According to r²SCAN, Mn4FeCr7N12 (P4mm) has a cell volume V of 216.5 Å³ and a number of atoms in the cell of 24. According to r2SCAN+rVV10, LaAuSb2 (P4/nmm) has a cell volume V of 208.5 Å³ and a number of atoms in the cell of 8. According to GGA-PBEsol, Ga7PAs6 (R3) has a cell volume V (hexagonal axes, 42 atoms) of 935.0 Å³ and a volume per atom of 22.26 Å³. According to DFT-LDA, MgZn2PAs (P3m1) has a cell volume V (Z = 1) of 86.29 Å³. According to r2SCAN+rVV10, Zr8GaCo3 (P422) has a cell volume V (Z = 1) of 223.0 Å³ and a volume per atom of 18.59 Å³. According to r2SCAN0, AgHg2AlTe4 (I-42m) has a cell volume V (Z = 2) of 520.1 Å³ and a volume per atom of 32.51 Å³. According to GGA-PBE, Li2FeCoP2 (P-4m2) has a cell volume V of 78.70 Å³, a number of formula units Z of 1 and a volume per atom of 13.12 Å³. At the r²SCAN level, Sr4LaO(BO3)3 (Cm) shows a cell volume V (Z = 2) of 525.2 Å³ and a volume per atom of 14.59 Å³. According to r2SCAN+rVV10, CoScVS4 (Cm) has a cell volume V of 243.5 Å³, a number of atoms in the cell of 14 and a volume per atom of 17.39 Å³. At the GGA-PBEsol level, Hf2WTiO8 (Pm) shows a cell volume V of 139.4 Å³ and a number of formula units Z of 1. At the r2SCAN+rVV10 level, Mg(NH2)2 (I-42d) shows a cell volume V of 273.6 Å³ and a number of formula units Z of 4. At the GGA-PBE level, LaNbO4 (I41/a) shows a cell volume V of 345.6 Å³ and a number of formula units Z of 4. According to GFN1-xTB (tight binding), Ge2SiC (R3m) has a cell volume V (hexagonal axes, 12 atoms) of 204.7 Å³. At the r²SCAN level, Mg3MoO6 (R3) shows a cell volume V (hexagonal axes) of 314.1 Å³ and a number of atoms in the cell of 30. At the MACE-MPA-0 (machine-learned potential) level, PdPtGeSi (Pmc21) shows a cell volume V of 126.3 Å³ and a number of formula units Z of 2. According to PET-OMAD-S (machine-learned potential), AuAg (Pm-3m) has a cell volume V (2 atoms) of 33.78 Å³ and a volume per atom of 16.89 Å³.